At the PET-OMat-S (machine-learned potential) level, Sr2Ni5PdSn (Cm) shows a cell volume (18 atoms) of 320.7 Å³.